Task: estimate the HSE06 hybrid DFT result for NbPt₂Ni in C2/m.
Answer: volume of the unit cell (Z = 2) 116.1 Å³

Q: What does GGA-PBEsol give for HfSb in P4/nmm?
A: The unit cell volume is 89.11 Å³ and the number of formula units Z is 2.

Task: estimate the r2SCAN meta-GGA result for KAuSe in Cmcm.
Answer: volume of the conventional unit cell (Z = 4) 360.5 Å³

Q: What does HSE06 hybrid DFT give for Hg3ZnSeTe3 in Pm?
A: The unit cell volume is 257.6 Å³ and the number of formula units Z is 1.

Task: estimate the HSEsol result for ZnGaAlSiAs4 in I-4.
Answer: conventional cell volume 348.0 Å³ and number of atoms in the cell 16

Task: estimate the r2SCAN+D3(BJ) result for AgCuIn4 in I422.
Answer: conventional cell volume 245.7 Å³ and number of formula units Z 2

Task: estimate the MACE-MPA-0 (machine-learned potential) result for TeSe₃O₁₂ in P2.
Answer: unit cell volume (Z = 1) 193.8 Å³

Q: What does GGA-PBEsol give for Cu3CdTi4O12 in Im-3?
A: The conventional cell volume (Z = 2) is 399.2 Å³ and the volume per atom is 9.980 Å³.